Simulation summary

AuAgY2O4 in P-6m2; r²SCAN; lattice vibrational entropy at 50 K: 34.4 J/(mol K); lattice vibrational entropy at 100 K: 80.8 J/(mol K); lattice vibrational entropy at 200 K: 159.2 J/(mol K); lattice vibrational entropy at 298 K: 220.0 J/(mol K); lattice vibrational entropy at 600 K: 345.6 J/(mol K); lattice vibrational entropy at 1000 K: 444.8 J/(mol K)
orthorhombic perovskite UNaO3; r²SCAN+U; lattice vibrational entropy at 50 K: 9.0 J/(mol K); lattice vibrational entropy at 100 K: 34.5 J/(mol K); lattice vibrational entropy at 200 K: 85.5 J/(mol K); lattice vibrational entropy at 298 K: 125.0 J/(mol K); lattice vibrational entropy at 600 K: 205.0 J/(mol K); lattice vibrational entropy at 1000 K: 266.5 J/(mol K) [experiment: standard entropy = 132.84 J/(mol K) (298.15 K, adiabatic calorimetry)]
Al4La in I4/mmm; r²SCAN; lattice vibrational entropy at 50 K: 14.5 J/(mol K); lattice vibrational entropy at 100 K: 47.0 J/(mol K); lattice vibrational entropy at 200 K: 106.0 J/(mol K); lattice vibrational entropy at 298 K: 149.0 J/(mol K); lattice vibrational entropy at 600 K: 232.0 J/(mol K); lattice vibrational entropy at 1000 K: 294.5 J/(mol K)
CeLaN2 in R-3m; r²SCAN; lattice vibrational entropy at 50 K: 9.2 J/(mol K); lattice vibrational entropy at 100 K: 34.4 J/(mol K); lattice vibrational entropy at 200 K: 82.4 J/(mol K); lattice vibrational entropy at 298 K: 117.2 J/(mol K); lattice vibrational entropy at 600 K: 183.6 J/(mol K); lattice vibrational entropy at 1000 K: 234.0 J/(mol K)